BiPt2Te3 in P-3m1
functional: r2SCAN
net moment: 0.00 μB/formula unit

RbNb3O2N4 in Immm
functional: r2SCAN
net moment: 0.00 μB/formula unit

Cu1 Ge3 Sc3 in C2/m, #12
functional: r2SCAN
net moment: 0.00 μB/formula unit

Cr1 Fe1 Li2 O4 in I-4m2, #119
functional: PBE
remark: other calculations of this phase find no net moment
net moment: 7.14 μB/formula unit